DFT results

r2SCAN+rVV10 predicts that TlCoPaSe3 in Cmcm has a current spin polarization of -100 %.

r2SCAN+rVV10 predicts that P63/mcm Y5Ge3(0001) on Pnma PtGe(101) has a work of separation of 3.23 J m-2, a minimum distance across the interface d$_{min}$ of 2.51 Å and an interfacial contact potential of -2.63 eV.

r2SCAN+U predicts that CuCo2F9 in C2 (remark: without LO-TO splitting) has a highest-frequency Γ mode without LO–TO splitting of 649 cm-1.

r2SCAN meta-GGA gives Pt$_{2}$CuIn in P4/mmm a mean phonon frequency ⟨ω⟩ for Pt atoms of 104 cm-1, a mean phonon frequency ⟨ω⟩ for Cu atoms of 141 cm-1 and a mean phonon frequency ⟨ω⟩ for In atoms of 146 cm-1.

r2SCAN meta-GGA predicts that PdPtAgB in R3m has an ω$_{p}$ of 5.13 eV, a √⟨v_F²⟩ of 8.47 ×10⁵ m/s, a ρ·λ of 16.5 ×10⁻¹⁶ Ω m², a minimum plasma frequency of 4.65 eV, a largest principal plasma frequency of 5.97 eV and a ρλ product along the best axis of 14.2 ×10⁻¹⁶ Ω m².

r2SCAN meta-GGA gives IrNb$_{3}$Te$_{6}$ in P6$_{3}$22 an unscreened intraband plasma energy of 1.16 eV, a minimum unscreened ħω_p over polarizations of 0.93 eV, a lowest plasmon excitation energy of 19.46 eV, an absorptance averaged over the solar spectrum in the opaque limit of 55 %, a visible transmittance T$_{vis}$ at a film thickness of 10 nm of 34 % and a width of the hyperbolic region of 0.00 eV.

r2SCAN meta-GGA predicts that the 99Ru Mössbauer spectrum of Sc$_{2}$Ru$_{3}$Zn in R$\bar{3}$m has a chemical isomer shift of Ru relative to ruthenium metal of 0.07 mm/s, a quadrupole coupling eQV_zz at the Ru site of -0.38 mm/s, a V$_{zz}$(Ru) of -4.88 ×10²¹ V/m² and an asymmetry parameter η of the Ru EFG tensor of 0.75.

DFT (PBEsol) predicts that a Fe substitutional on Ni in La$_{5}$Ni$_{2}$Al in Fmmm (1 in 8) has a substitutional energy of 0.81 eV.

HSE06 hybrid DFT predicts that half-Heusler MnPtSn has a formation enthalpy of -0.63 eV atom⁻¹.

r2SCAN on a learned potential's paths gives La vacancy diffusion in tysonite lanthanum fluoride in P$\bar{3}$c1 (ion charge: 3, path: the easiest) a diffusion barrier of 2.20 eV.

r2SCAN+rVV10 with HSE06 band edges gives the Ba$_{2}$ZnBi$_{2}$(010)/t-HfO$_{2}$(001) heterojunction a valence band offset ΔE$_{v}$ (positive if lower in HfO$_{2}$) of 5.03 eV and a conduction band offset ΔE$_{c}$ (positive if lower in HfO$_{2}$) of -1.24 eV.

r2SCAN+rVV10 predicts that amorphous Hf62Si38 oxynitride with 41% N (remark: a learned potential made the glass) has a density d of 7.44 g/cc.

r2SCAN meta-GGA gives SrGa$_{2}$Ge$_{2}$O$_{8}$ in P2$_{1}$/c a number of 4s electrons per gallium atom in filled states of 0.5, an occupied Ga 4s band center relative to the valence band maximum of -5.44 eV, a number of 4p electrons per gallium atom in filled states of 0.8, an occupied Ga 4p band center relative to the valence band maximum of -3.01 eV, a number of 4s electrons per germanium atom in filled states of 0.5 and an occupied Ge 4s band center relative to the valence band maximum of -6.62 eV.

r2SCAN meta-GGA gives V$_{2}$NiPd$_{6}$ in Fmmm a formation enthalpy of -0.24 eV atom⁻¹.

r2SCAN meta-GGA predicts that Na$_{8}$TiAs$_{4}$ in Fd$\bar{3}$m (at 300 K) has a cubic anharmonic force as a percentage of the harmonic force at classical thermal displacements of 22, a percentage contribution of four-phonon processes to the scattering of heat-carrying phonons of 10 and a percentage contribution of tunneling to thermal conductivity of 21.

r2SCAN meta-GGA predicts that Pd$_{8}$ZnSb$_{2}$ in C2/m has a V/N of 16.3 A^3/atom.